DFT results

| Compound | Symmetry | System | Method | Result |
|---|---|---|---|---|
| Mg2ZnO3 | Immm | - | HSE06+BSE | binding energy E_bind of the lowest momentum-direct exciton 0.595 eV; n at 589 nm including e–h interaction 1.916 |
| Y2AsPO6 | R3m | in the Sc2AsPO6 lattice | HSE06+BSE | binding energy E_bind of the lowest momentum-direct exciton 0.796 eV; lowest optically allowed excitonic transition energy 4.337 eV; n at 589 nm including e–h interaction 1.955 |